Computed values

## tetragonal BaCoRhP<sub>2</sub> [I-4m2, no. 119]
PET-OMat-S (machine-learned potential) results
elastic constant C44: 37.87 GPa
Poisson's ratio (Hill average): 0.311
longitudinal speed of sound in a polycrystal: 4.285 km/s
transverse speed of sound in a polycrystal: 2.244 km/s
elastic Debye temperature: 279.2 K

## tetragonal Ca<sub>3</sub>BN<sub>3</sub> [P4/mmm, no. 123], Ca interstitial
r2SCAN with HSE06 band edges results
remark: further charges may be stable
unpaired electrons (charge +2): 0.00
unpaired electrons (charge +1): 1
unpaired electrons (charge 0): 0.00